formula	space group	system	theory	remark	total magnetic moment per atom [Bohr magnetons per atom]
Cu2 Eu1 Sb2 Yb1	P-3m1, trigonal	-	r2SCAN	-	1.17
Sc2 Te1 Y1	Cmcm, orthorhombic	-	r²SCAN+rVV10	-	0.23
Cu4 Mn1 Te4	I-42m, tetragonal	-	HSE06	-	0.41
Co1 Mo1 Pt2	P4/mmm, tetragonal	-	AM05	-	0.57
Na6CoBr6Cl2	R-3m	-	r²SCAN+U+rVV10	-	0.00
Nb1 Te4 Ti2	C2/m, monoclinic	-	HSE06	-	0.48
Mo3 Nb4 V2	P-3m1, trigonal	-	r2SCAN	-	0.20
Cu1 F6 Ga1	R-3, rhombohedral	-	r2SCAN	-	0.00
Co1 Cu2 Ni1(11-20)	P-6m2, hexagonal	3.7 Å film	HISS	doubtful: the cells may be in different spin or electronic states, so their differences needn't come from the stated change	0.74
Ca1 Pb3 S1 Se3	Pm-3m, cubic	-	r²SCAN+rVV10	-	0.00
ScCr2Te4	C2/m	-	r²SCAN+rVV10	-	1.00
La2CuS4	P21/c	-	r2SCAN	-	0.00
Cd1 Eu1 Pt1	Pnma, orthorhombic	-	r2SCAN	-	2.33
Co1 O3 Pd1	R-3, rhombohedral	-	r²SCAN+U	-	0.00
Cs3 Fe1 O4	Imm2, orthorhombic	-	r²SCAN+U	-	0.00
MnPt	Pmma	-	HSE06	not the ground state; doubtful	2.36
Sn3 Te6 Y2	C2/m, monoclinic	-	r²SCAN+rVV10	-	0.00
Au1 Fe4 Rh1	F-43m, cubic	-	r2SCAN	-	2.01
Ge1 N1 Sc3	P4/mbm, tetragonal	-	r2SCAN	-	0.16
As1 In1 Se3 Zn3	Pmm2, orthorhombic	-	HSE06	-	0.00
Ba1 Br2 C1 Eu1 N2	Cm, monoclinic	-	r2SCAN	-	1.00
I1 La1 Ni1	P6<sub>3</sub>/mmc, hexagonal	-	r²SCAN+rVV10	the magnetic order is undecided	0.05
Ge1 N2 Sc1 V2	P6<sub>3</sub>/mmc, hexagonal	-	r2SCAN	-	0.00
Hf1 Sc2 Zn6	P6/mmm, hexagonal	-	r2SCAN	-	0.09